First-principles data

We ran r2SCAN meta-GGA on monoclinic NdMo2SbO9 in #15 and found that its energy spacing of the two uppermost valence bands is 0.00 eV.
We ran r2SCAN+rVV10 on monoclinic C15H12ClN3O5 in #4 and found that its electron effective mass along the a axis is 1.6 m_e and its electron effective mass along b is 5.1 m_e.
We ran r2SCAN+rVV10 on monoclinic ordered Sr2.5Ca0.5Sb2 in #12 and found that its pressure coefficient of the band gap dE_g/dP is -181 meV/GPa, its theoretical slope of E_g versus the natural logarithm of volume is 4.66 eV, its theoretical logarithmic volume derivative of the minimum direct bandgap is 0.49 eV and its inverse volume compressibility is 25.8 GPa.
We ran r2SCAN+rVV10 on Na2SnSe3 in P21/c and found that its calculated density is 4.08 g/cm³, its ΔE vs. competing phases is 29 meV per atom and its crystal binding energy relative to isolated atoms is 3.22 eV/atom. Experiment gives Na2SnSe3 (orthorhombic) a density of 3.86 g/cm³ (single crystal, calculated from X-ray cell).
When orthorhombic Sc2Pt5Zn in #55 is calculated with r2SCAN meta-GGA, the interband contribution to ε_2 at 0.5 eV is 15, the interband contribution to ε_2 at 0.75 eV is 13, the interband contribution to ε_2 at 1 eV is 21, the interband contribution to ε_2 at 1.25 eV is 29, the interband contribution to ε_2 at 1.5 eV is 33 and the interband contribution to ε_2 at 2 eV is 43.
When orthorhombic Y3Ag in #62 is calculated with r2SCAN meta-GGA, the EFG tensor eigenvalue V_zz for Ag is 6.35 ×10²¹ V/m² and the η of the EFG at Ag is 0.22.
When C6H16Br4Cu2N2 in P21/c is calculated with r2SCAN+rVV10, the bulk modulus B_0 is 21 GPa.
When Sc5Al2Bi in I4/mcm is calculated with r2SCAN meta-GGA, the shortest Sc–Al bond length is 2.84 angstrom and the shortest Sc–Bi bond length is 3.01 angstrom.
When a boron-on-germanium substitution (B_Ge) in hexagonal Ca3Ge4 in #176 (defect at 2d (2/3, 1/3, 0.25), optimal synthesis conditions for its formation) is calculated with r2SCAN with HSE06 band edges, the defect formation energy of the 0 charge state for E_F at the valence band edge is 1.68 eV and the defect formation energy of the -1 charge state for E_F at the valence band edge is 1.70 eV.
When rhombohedral NaFe(CO3)(SeO3) in #146 is calculated with r2SCAN+U, the bulk modulus B_0 is 61 GPa.
When IrCuMg4 in P4/mmm is calculated with r2SCAN meta-GGA, the phonon-induced electrical resistivity parallel to the basal plane at 300 K is 6.603 μΩ cm, the ρ_ph(300 K) along c is 6.731 μΩ cm, the electron-phonon coupling parameter is 0.207 and the electronic MFP λ_e (T = 300 K) is 22.58 nm.
We ran HSE06 hybrid DFT on Cr on Cu's site in 2H-CuInO2 in P63/mmc and found that its (+/0) thermodynamic transition level above the valence band edge is 1.07 eV and its (+/0) thermodynamic transition level below the conduction band edge is 0.61 eV.
We ran r2SCAN meta-GGA on orthorhombic MoCrRh4 in #38 and found that its magnitude of the Cr quadrupole coupling constant is 1.52 MHz and its highest nuclear quadrupole resonance frequency of chromium is 0.863 MHz.
When Sr3AuZn in Pmmn is calculated with r2SCAN meta-GGA, the average partial charge on strontium by Bader partitioning is 1.14 e, the average partial charge on gold by Bader partitioning is -1.98 e and the average partial charge on zinc by Bader partitioning is -1.44 e.
When KCuTiTeSe2 in Cmcm is calculated with r2SCAN+rVV10, the plasma energy is 1.05 eV, the rms band velocity at the Fermi level is 3.27 ×10⁵ m/s, the interconnect figure of merit ρλ is 156 ×10⁻¹⁶ Ω m², the lowest plasma frequency ω_p is 0.07 eV, the largest principal value of ω_p is 1.45 eV and the resistivity–mean free path product along the best axis is 91.4 ×10⁻¹⁶ Ω m².
When ZrTiSbAs in P63mc is calculated with r2SCAN meta-GGA, the shear modulus μ is 65.9 GPa, the E is 165 GPa, the Poisson's ratio is 0.25, the calculated density is 6.72 g/cm³, the inverse volume compressibility is 112 GPa and the universal elastic anisotropy (A_U) is 0.87.